DFT results

crystal; symmetry; theory; unit cell volume (24 atoms) [Å³]
Zr2Ta2SiGe; Imma; GAM; 432.5